Formula & Functional & Result \\
\hline
cubic FeNi3(110)/rhombohedral B6O(01-12) & r²SCAN+rVV10 & minimum interfacial distance 1.85 Å; interface dipole potential -0.41 eV \\
tetragonal V3B2(110)/rhombohedral RbNdS2(10-14) & r²SCAN+rVV10 & minimum interfacial distance 2.35 Å; interface dipole potential 2.57 eV \\
cubic Al(100)/cubic KH(100) & r²SCAN+rVV10 & minimum interfacial distance 2.85 Å; interface dipole potential 2.12 eV \\
cubic LaZn(111)/rhombohedral Al2O3(01-12) & r²SCAN+rVV10 & minimum interfacial distance 2.27 Å; interface dipole potential 0.11 eV \\
orthorhombic ZrGe(110)/tetragonal MgGeAs2(110) & r²SCAN+rVV10 & minimum interfacial distance 2.40 Å; interface dipole potential -0.53 eV \\
monoclinic TaAs2(100)/trigonal SnSe2(0001) & r²SCAN+rVV10 & minimum interfacial distance 2.50 Å; interface dipole potential -0.33 eV \\
cubic Pd(110)/monoclinic BiO2(100) & r²SCAN+rVV10 & minimum interfacial distance 2.05 Å; interface dipole potential 0.740 eV \\
rhombohedral PdCoO2(0001)/cubic AlSb(111)B, coincidence cell 2 & r²SCAN+rVV10 & minimum interfacial distance 2.34 Å; interface dipole potential -0.605 eV \\
cubic Ag(111)/triclinic Mg2V2O7(010) & r²SCAN+rVV10 & minimum interfacial distance 2.32 Å; interface dipole potential -0.487 eV \\
orthorhombic Ag3Sn(100)/hexagonal SrTa4O11(11-20) & r²SCAN+rVV10 & minimum interfacial distance 2.06 Å \\
cubic TaN(100)/tetragonal BaSe3(100) & r²SCAN+rVV10 & minimum interfacial distance 2.48 Å; interface dipole potential -1.48 eV \\
tetragonal TiAlN2(001) [rock salt (100)]/monoclinic Ag2SiS3(001) & r²SCAN+rVV10 & minimum interfacial distance 2.61 Å; interface dipole potential -2.29 eV \\
cubic Ir(110)/cubic GaN(110) & r²SCAN+rVV10 & minimum interfacial distance 2.01 Å; interface dipole potential 0.34 eV \\
cubic Al(111)/orthorhombic Si2N2O(010), coincidence cell 3 & r²SCAN+rVV10 & minimum interfacial distance 1.86 Å; interface dipole potential -1.37 eV \\
cubic ScAl3(111)/cubic ThO2(111), coincidence cell 2 & r²SCAN+rVV10 & minimum interfacial distance 1.85 Å; interface dipole potential 1.46 eV \\
cubic YPd3(110)/trigonal SiO2(01-11) & r²SCAN+rVV10 & minimum interfacial distance 2.17 Å \\